Calculations on HfTi3Sn8 (space group No. 89) with PET-OMat-S (machine-learned potential) yield a unit cell volume of 281.1 Å³, a number of formula units Z of 1 and a volume per atom of 23.42 Å³.
Calculations on Pb2AlTaO6 (space group No. 25) with HISS yield a unit cell volume (Z = 1) of 120.7 Å³ and a volume per atom of 12.07 Å³.
With DFT-r2SCAN, we obtain for Ti2Ta3V3O16 (space group P-1) a unit cell volume (Z = 1) of 261.4 Å³ and a volume per atom of 10.89 Å³.
Calculations on NpCr2Si2 (space group I4/mmm) with DFT-r2SCAN yield a unit cell volume of 169.9 Å³ and a number of formula units Z of 2.
With optB88-vdW, we obtain for InGa3As4 (space group No. 8) a unit cell volume of 409.0 Å³, a number of atoms in the cell of 16 and a volume per atom of 25.56 Å³.
With r2SCAN+D4, we obtain for SbS (space group No. 164) a unit cell volume (12 atoms) of 311.0 Å³ and a volume per atom of 25.92 Å³.
Calculations on KMo2F7 (space group No. 225) with r2SCAN+U yield a unit cell volume of 558.0 Å³ and a number of atoms in the cell of 40.
Calculations on SnSb2Se2Te2 (space group Imm2) with DFT-PBEsol yield a unit cell volume (Z = 2) of 416.9 Å³.
Calculations on AgCdPO4 (space group No. 82) with DFT-PBEsol yield a unit cell volume (Z = 2) of 218.2 Å³.
With vdW-DF-cx, we obtain for CdZnAs4 (space group No. 22) a unit cell volume of 567.8 Å³ and a number of formula units Z of 4.
With DFT (LDA), we obtain for Al3InAs4 (space group No. 215) a unit cell volume of 187.4 Å³, a number of formula units Z of 1 and a volume per atom of 23.43 Å³.
Calculations on rutile WO2 with DFT-PBEsol yield a unit cell volume of 65.81 Å³ and a number of formula units Z of 2.
Calculations on BaC2N2S2 (space group C2/c) with PET-OMat-S (machine-learned potential) yield a unit cell volume of 641.4 Å³, a number of atoms in the cell of 28 and a volume per atom of 22.91 Å³.
Calculations on AlB2-type MgB2 with WC yield a unit cell volume (3 atoms) of 28.49 Å³.
Calculations on Cd2BiPS6 (space group Cmc21) with SevenNet-0+D3(BJ) (machine-learned potential) yield a unit cell volume (40 atoms) of 895.4 Å³.
Calculations on In3AsP2 (space group Cc) with r2SCAN+rVV10 yield a unit cell volume of 631.7 Å³ and a number of formula units Z of 4.